DFT results

Ta2NbTiS8 (Pmm2) was studied in HSE06+D3(BJ) (remark: doubtful: the cell isn't fully relaxed; another spin order may be lower), where its magnetic moment equals 1.07 μB/formula unit.
La8O8NS2F (P2/m) was studied in r²SCAN, where its magnetic moment equals 0.00 μB/formula unit.